Within PBE, SrSnO3 (strontium stannate) (No. 74) is found to have a cell volume of 275.6 Å³, a number of atoms in the cell of 20 and a volume per atom of 13.78 Å³.
ZnRhF6 (No. 148) was studied in PBEsol, where its unit cell volume (hexagonal axes, 24 atoms) equals 295.5 Å³.